{"formula": "Pt3Ga2Ge (platinum gallium germanide)", "sg": "P21/m, #11", "xc": "r²SCAN", "N(E_F) [per eV per atom]": 0.25}